Calculated properties

Formula, Space group, Method, Remark, Result
CdBaSb2, I4/mmm, r²SCAN+rVV10, "metallic, and in good metals electrons carry most of the heat", bulk over shear modulus 1.50; longitudinal sound speed 3.43 km/s; transverse sound speed 2.04 km/s; mean sound speed 2.26 km/s; Debye temperature 212 K; minimum lattice thermal conductivity 0.42 W/(m K)
Fe2Ni8Sn, C2/m, r²SCAN+SOC, -, spin magnetisation 0.95 T
Zn4TeSe2S, I-42m, "PBEsol, with HSE06's band energies", -, "acoustic phonons' share of the electrons' resistance, to the nearest 5% 0.00 %; momentum relaxation time of electrons 63 fs; electron mobility from full matrix elements, along the best axis 740 cm²/(V s); size of the Seebeck coefficient with 10¹⁸ electrons per cm³, by that model 210 μV/K; electrons' density-of-states mass on HSE06's bands 0.14 mₑ; electron mobility in the basal plane, where the crystal is tetragonal, trigonal or hexagonal 740 cm²/(V s)"
Pb4SSe2Te, P4/mmm, r2SCAN, -, lowest optical phonon at the zone centre (negative if imaginary) -68.57 cm⁻¹